We ran optB86b-vdW on Nd2N [R-3m] (remark: 4f moments left out) and found that its magnetic moment is 0.69 μB per formula unit. We ran r²SCAN on RuNdGe [P4/nmm, #129] (remark: 4f moments left out) and found that its magnetic moment is 0.00 μB per formula unit. We ran r²SCAN on Na5GaGe2 [Ibam] and found that its magnetic moment is 0.00 μB per formula unit. We ran r²SCAN on PdMnZr4P2 [Pm, #6] (remark: another spin order may be lower) and found that its magnetic moment is 2.03 μB per formula unit.